Calculations on SrNiSn (C2/m) with r2SCAN yield a unit cell volume of 301.7 Å³ and a number of atoms in the cell of 12.
Calculations on Cs2ScBr5 (Cmcm, no. 63) with r2SCAN+rVV10 yield a unit cell volume of 1241 Å³ and a number of atoms in the cell of 32.
Calculations on ordered InTe0.5Se0.5 (R3m, no. 160) with MACE-MPA-0+D3(BJ) (machine-learned potential) yield a unit cell volume (hexagonal axes) of 391.4 Å³ and a number of atoms in the cell of 12.
With revPBE, we obtain for antiperovskite MgNi3C a unit cell volume of 56.75 Å³ and a number of atoms in the cell of 5.
With PET-MAD-S 1.6 (machine-learned potential), we obtain for K8SbP5 (Amm2, no. 38) a unit cell volume of 879.9 Å³, a number of formula units Z of 2 and a volume per atom of 31.43 Å³.
With PET-OMat-S (machine-learned potential), we obtain for Mn2Fe2Pt4Ni5 (Cm, no. 8) a unit cell volume (Z = 2) of 338.4 Å³ and a volume per atom of 13.02 Å³.
With PBE+U, we obtain for SrLa2Co2O7 (Cm, no. 8) a unit cell volume of 311.5 Å³, a number of atoms in the cell of 24 and a volume per atom of 12.98 Å³.
With PBEsol, we obtain for ordered CaSe0.5Te0.5 (P-6m2, no. 187) a unit cell volume of 139.6 Å³ and a number of atoms in the cell of 4.